Simulation summary

InRh$_{3}$C (space group #221) / r²SCAN / unit cell volume (Z = 1): 68.30 Å³
Mo3O7F2 (space group Amm2) / GGA-PBEsol / unit cell volume (48 atoms): 671.5 Å³
SnIn$_{2}$ZnSb$_{4}$ (space group #82) / r2SCAN+rVV10 / unit cell volume: 525.0 Å³ / number of formula units Z: 2 / volume per atom: 32.81 Å³
SnBeCu$_{2}$Te$_{4}$ (space group #121) / r2SCAN+rVV10 / unit cell volume (16 atoms): 425.8 Å³